Calculated properties

1. CaCs7Te5F23 (P-1): r2SCAN+rVV10 E_f -2.6 eV per atom
2. InCuAgMg (F-43m): PBEsol E_f -0.1 eV per atom
3. CeTlBr4 (C2/c): r2SCAN+U E_f -1.8 eV per atom
4. chalcopyrite InAlAs2 (I-42d): r2SCAN+rVV10 E_f -0.5 eV per atom
5. Ga2PbTe4 (Cccm): HSE06 E_f -0.4 eV per atom
6. Mg2Zn2S3Se (Cmm2): MACE-MPA-0 (machine-learned potential) E_f -1.1 eV per atom
7. sodium metasilicate (Cmc21): HSEsol E_f -2.5 eV per atom; vs measured: formation enthalpy = -1554.9 kJ/mol, or -2.6859 eV/atom (298 K)
8. InScSe3 (Cmc21): r2SCAN E_f -1.3 eV per atom